Simulation summary

r²SCAN gives the (110) face of Co₂TiGa (space group Fm3̄m, cubic) (remark: on (110), next to Co and Ti) an energy of NH3's fragments side by side in r2SCAN of -1.90 eV.